First-principles data

- hexagonal Pb$_{3}$Si$_{3}$N$_{8}$ [No. 174]: PBEsol unit cell volume (14 atoms) 192.0 Å³, volume per atom 13.71 Å³